Simulation summary

- Ga₂Te₃ (space group I4₁md, no. 109): r2SCAN+rVV10 and r2SCAN single-crystal elastic constant C11 56.1 GPa, single-crystal elastic constant C12 12.3 GPa, single-crystal elastic constant C13 7.9 GPa, single-crystal elastic constant C33 33.6 GPa, single-crystal elastic constant C44 16.0 GPa, single-crystal elastic constant C66 4.6 GPa